* Sc6As2TeS3 (space group C2/m): r²SCAN scandium 3d occupation number per atom 1.9, normalized first moment of the occupied Sc 3d projected density of states about EF -3.31 eV, arsenic 4s occupation number per atom 1.6, normalized first moment of the occupied As 4s projected density of states about EF -11.59 eV, arsenic 4p occupation number per atom 4.1, normalized first moment of the occupied As 4p projected density of states about EF -3.42 eV
* Ta3N5(110)–Os(0001) interface: r2SCAN+rVV10 with HSE06 band edges φBn 0.60 eV
* CsTlSO4 (space group Cmcm): r²SCAN energy separation between the two highest valence bands 0.42 eV
* KCu3S2 (space group C2/m): r²SCAN square root of the a-axis mean-square displacement of S at 298 K 0.104 Å, r.m.s. amplitude of vibration of sulfur parallel to the b axis at 298 K 0.116 Å, rms thermal displacement of S atoms parallel to c at 298 K 0.124 Å
* SrCaS4 (space group P4/nbm): TASK calculated band-gap energy 2.1 eV
* AgZnAlF6 (space group P-31c), Zn on Ag's site: r2SCAN with HSE06 band edges emission linewidth at 300 K for hole capture by the 0 charge state 0.80 eV
* Ca4Ga3 (space group R-3m): r²SCAN closest Ca–Ga contact distance 3.13 Å
* Na2W2O7 (space group Cmc21): r²SCAN a-axis hole effective mass 1.1 m₀, hole effective mass along the c axis 21 m₀
* Ba2Sr6MnTi7O24 (space group Cmm2): r2SCAN+U me*[010] 1.6 m₀, electron effective mass along [100] 1.7 m₀, electron effective mass me* along the c direction 2.9 m₀
* Ni3Sn4(001) [C2/m]/ZnGa2O4(100) [Fd-3m]: r2SCAN+rVV10 shortest nearest-neighbor distance across the interface 1.92 Å
* RaSr3Sn4O12 (space group Amm2): r²SCAN tin 5s occupation number per atom 0.6, barycentre of the filled part of the Sn 5s band referenced to the valence band edge Ev -6.57 eV, tin 5p occupation number per atom 0.9, barycentre of the filled part of the Sn 5p band referenced to the valence band edge Ev -3.72 eV, oxygen 2p occupation number per atom 5.2, barycentre of the filled part of the O 2p band referenced to the valence band edge Ev -1.68 eV
* La4InBi (space group C2/c): r²SCAN stiffness matrix element C44 18.5 GPa, stiffness matrix element C55 12.9 GPa, stiffness matrix element C66 18.0 GPa, stiffness matrix element C15 7.2 GPa, stiffness matrix element C25 -3.1 GPa, stiffness matrix element C35 -2.7 GPa
* Ca2Sn2Bi (space group P4/mbm): r2SCAN+rVV10 abs. cross section per particle volume (small sphere in water, 400–700 nm) 13 μm²/μm³, abs. cross section per particle volume (small sphere in water, 700–1350 nm) 7.6 μm²/μm³
* Na3YBi2S6 (space group C2/m): r²SCAN convex hull distance ΔE_hull 0.0 meV per atom, crystal binding energy relative to isolated atoms 3.77 eV atom⁻¹, ρ_calc 4.52 g/cm^3, ΔHf (incl. SOC) -1.239 eV atom⁻¹
* Y4Ni3Ir (space group Pmm2): r²SCAN Fermi-level DOS projected onto Y 4d orbitals (per eV per Y atom) 0.68, Fermi-level DOS projected onto Ni 3d orbitals (per eV per Ni atom) 0.42, Fermi-level DOS projected onto Ir 5d orbitals (per eV per Ir atom) 0.33
* CaPtSiGe2 (space group I4mm): r²SCAN average DOS within approximately ±0.4 eV of the Fermi level 0.304 states/eV per atom